DFT (r2SCAN) run on monoclinic HgCu₂GeS₂Te₂ in C2 finished: volume of the unit cell = 384.2 Å³, number of formula units Z = 2
r2SCAN+rVV10 run on tetragonal Al₆MgAs₄Se₄ in I4̄2m finished: unit cell volume = 714.3 Å³, number of atoms in the cell = 30, volume per atom = 23.81 Å³
DFT (PBEsol) run on Hf4NbC3N2 in Imm2 finished: volume of the conventional unit cell = 232.7 Å³, number of formula units Z = 2, volume per atom = 11.64 Å³
r2SCAN+rVV10 run on monoclinic CoMn₃P₃ in C2/m finished: unit cell volume = 1770 Å³, number of atoms in the cell = 140
r2SCAN+rVV10 run on Sr3ThTe7 in Imm2 finished: unit-cell volume = 777.0 Å³, number of formula units Z = 2
AM05 run on InAlB2P4 in Pmm2 finished: volume of the unit cell (8 atoms) = 134.9 Å³, volume per atom = 16.86 Å³
SOGGA run on tetragonal barium titanium selenide in P4mm finished: unit cell volume = 123.0 Å³, number of atoms in the cell = 5, volume per atom = 24.61 Å³
hybrid DFT (HSE06) run on monoclinic Sr₂SiS₄ in P2₁/m finished: unit cell volume (Z = 2) = 345.9 Å³